Task: estimate the DFT (r2SCAN) result for Ba4Si23 (Pm-3n).
Answer: absorption of a small sphere in water (400 to 700 nm) 6.7 μm²/μm³ and absorption of a small sphere in water (700 to 1350 nm) 11 μm²/μm³

Task: estimate the DFT (r2SCAN) result for the (102) surface of SnSc2Te4 (#62).
Answer: surface energy 0.4 J/m²

Task: estimate the DFT (r2SCAN) result for Co4Ge (#166).
Answer: density 9.06 g/cm³, cohesive energy 4.56 eV/atom and states at Fermi level 0.65 per eV per atom

Q: What does DFT (r2SCAN) give for Ta at the W position in melt-quenched amorphous W0.25O0.75 (mean over sites, Fermi level at the valence band's top, against bcc Ta and bcc W) (remark: the same calculation in HSE06 failed its lab check; a learned potential made the glass)?
A: The formation energy (charge 0) is -0.40 eV, the formation energy (charge -1) is 0.01 eV, the formation energy (charge -2) is 2.71 eV and the formation energy (charge -3) is 5.66 eV.

Q: What does PBEsol+D4 give for NaBrCl2 (#194)?
A: The static dielectric constant is 7.

Q: What does r²SCAN+rVV10 give for K3IBr2 (#164)?
A: The field gradient Vzz (I) is 4.19 ×10²¹ V/m², the field gradient's asymmetry (I) is 0.00, the quadrupole coupling size (I) is 69.8 MHz, the highest NQR line (I) is 20.9 MHz, the field gradient Vzz (Br) is -1.13 ×10²¹ V/m² and the field gradient's asymmetry (Br) is 0.00.

Q: What does r²SCAN + spin-orbit coupling give for La2GeI2 (#164)?
A: The valence spin splitting is 0.00 meV, the valence spin splitting coefficient α is 0.00 eV Å, the conduction spin splitting is 0.00 meV and the conduction spin splitting coefficient α is 0.00 eV Å.

Task: estimate the DFT (r2SCAN) result for Al2Ti3O (#213).
Answer: unscreened plasma energy of free electrons 1.62 eV, lowest plasmon 16.29 eV, sunlight absorbed by an opaque piece 45 %, daylight through a 10 nm film 23 % and mean interband ε2 from 800 to 2500 nm 37

Task: estimate the DFT (r2SCAN) result for BaMg7Zn5 (Imm2).
Answer: bulk modulus 47 GPa

Task: estimate the r²SCAN+rVV10 result for Fm-3m KBr(110) on P212121 Rb2S5(001), fit 2.
Answer: work of separation 0.256 J/m², shortest distance across 3.28 Å and interface dipole -0.0610 eV

Q: What does r²SCAN+rVV10 give for PuLaH2I4 (#187)?
A: The electron density of states mass is 6.6 m_e, the effective density of conduction states at 300 K is 4.2e+20 per cm³, the distance to the next conduction band of its spin is 0.13 eV, the distance to the conduction bottom of the other spin is 1.49 eV, the hole mass is 37 m_e and the hole density of states mass is 10 m_e.

Task: estimate the r²SCAN shifted to the HSE06 gap + spin-orbit coupling result for Pb4(CO3)Cl6·H2O (#11).
Answer: refractive index at 589 nm (at 38° from c) 2.19, refractive index at 589 nm (along b) 2.24 and refractive index at 589 nm (at 40° from a) 2.27